TaMo3Se6Te2 in Cm, #8 by r²SCAN+D3(BJ) → volume of the unit cell 531.3 Å³, number of formula units Z 2
Y6Rh5Pd in Cmmm, #65 by r²SCAN+D3(BJ) → unit cell volume (Z = 2) 475.8 Å³
CsK2BeCl5 in I4/mcm by r²SCAN+rVV10 → cell volume 973.4 Å³, number of formula units Z 4
MnFe2O4 (manganese ferrite) in Fd-3m, #227 by SevenNet-l3i5 (machine-learned potential) → cell volume (56 atoms) 652.0 Å³, volume per atom 11.64 Å³
Si2GeN4 in P2_1/m, #11 by PET-OMAD-S+D3(BJ) (machine-learned potential) → unit cell volume 153.2 Å³, number of atoms in the cell 14, volume per atom 10.94 Å³
CuGaSiSe4 in I-4, #82 by PET-OMAD-S (machine-learned potential) → unit cell volume (14 atoms) 316.1 Å³, volume per atom 22.58 Å³
Y2Sb in P4/nmm, #129 by DFT-LDA → cell volume V (6 atoms) 158.8 Å³
PO2Cl3 in P2_1, #4 by r2SCAN meta-GGA → volume of the conventional unit cell (12 atoms) 314.6 Å³
NbMoSe2Te2 in P3m1, #156 by PBE+D3(BJ) → unit cell volume 136.1 Å³, number of atoms in the cell 6
La4O3 in I4/mmm, #139 by r2SCAN meta-GGA → cell volume (14 atoms) 277.5 Å³
Ag2CdGeS4 in I-4, #82 by PET-OMat-S (machine-learned potential) → unit-cell volume 378.6 Å³, number of atoms in the cell 16, volume per atom 23.66 Å³
ScMoMnCo in P4mm, #99 by DFT-LDA (remark: doubtful) → unit cell volume 53.34 Å³, number of formula units Z 1, volume per atom 13.34 Å³
In2GeCl3I3 in R3m, #160 by GGA-PBE (remark: doubtful) → volume of the conventional unit cell (hexagonal axes) 987.4 Å³, number of atoms in the cell 27
BeMgZn2Te4 in P-42m, #111 by PET-OMat-S (machine-learned potential) → unit cell volume 231.4 Å³, number of atoms in the cell 8, volume per atom 28.93 Å³
Y2TiSnO6 in P2_1/m, #11 by r²SCAN+rVV10 → volume of the conventional unit cell (Z = 6) 847.8 Å³
TaNb5C3 in R3 by PET-MAD-S 1.6 (machine-learned potential) → volume of the conventional unit cell (hexagonal axes) 380.5 Å³, number of atoms in the cell 27
spinel-type potassium tetracyanomercurate by rev-vdW-DF2 → cell volume V (88 atoms) 2100 Å³, volume per atom 23.86 Å³
In2Al2BN5 in R3m, #160 by PET-OMat-S (machine-learned potential) → cell volume (hexagonal axes, 30 atoms) 353.5 Å³
HfNiGe in F-43m, #216 by MACE-MPA-0 (machine-learned potential) → unit cell volume 200.9 Å³, number of atoms in the cell 12
SnSiO4 in P2_1, #4 by PBE+D3(BJ) → unit cell volume 172.5 Å³, number of formula units Z 2
InV2O4 in I41/amd by r²SCAN+U → unit cell volume (28 atoms) 328.4 Å³
BiHgO2Cl in P21/m by r²SCAN+rVV10 → unit-cell volume 192.6 Å³, number of atoms in the cell 10
ZnCl2 (zinc chloride) in Pbcn, #60 by r2SCAN meta-GGA → unit cell volume (12 atoms) 242.8 Å³, volume per atom 20.23 Å³
AgInV2O6 in P4/mmm, #123 by PET-OMat-S (machine-learned potential) → volume of the conventional unit cell (Z = 1) 114.9 Å³
InGaSSe in P3m1, #156 by PET-MAD-S 1.6+D3(BJ) (machine-learned potential) → unit-cell volume 202.6 Å³, number of formula units Z 2
HfZr3Sn2As2 in P3m1, #156 by HSEsol → cell volume 171.5 Å³, number of formula units Z 1
CuCo7 in P-6m2, #187 by HSE06 hybrid DFT (remark: doubtful: the cell isn't fully relaxed) → conventional cell volume 96.98 Å³, number of formula units Z 1, volume per atom 12.12 Å³
Ti3Ru4Sn in Pmmm, #47 by r2SCAN meta-GGA → conventional cell volume 119.2 Å³, number of formula units Z 1
ScTaNb2Mn2 in Imm2 by GGA-PBEsol → volume of the conventional unit cell 190.4 Å³, number of atoms in the cell 12
ordered Cd0.6Zn0.4Te in R3m, #160 by WC → unit-cell volume (hexagonal axes) 963.5 Å³, number of atoms in the cell 30
Al2O3 (alumina) in R3m, #160 by GGA-PBEsol → unit cell volume (hexagonal axes) 137.0 Å³, number of formula units Z 3, volume per atom 9.133 Å³
GeSb2Te4 in I-4m2 by GGA-PBEsol → volume of the conventional unit cell 427.3 Å³, number of atoms in the cell 14, volume per atom 30.52 Å³